First-principles data

Pb2GeSiP4 (I-4) by SCAN+rVV10 (remark: doubtful: it includes the strain energy of another functional's geometry) => formation energy 0.05 eV per atom
Ag3MgF6 (P21/c) by r²SCAN => energy above hull 28 meV/atom, cohesive energy 3.55 eV/atom, density 5.75 g/cm³